With r2SCAN and r2SCAN+rVV10, we obtain for beta-Hg(IO3)2 (remark: signs depend on the cell's orientation) an electrooptic constant r22 of 7.10 pm/V, an electrooptic constant r61 of 6.09 pm/V, an electrooptic constant r52 of 3.08 pm/V, an electrooptic constant r12 of 2.66 pm/V, an electrooptic constant r43 of 1.62 pm/V and an electrooptic constant r32 of 1.25 pm/V.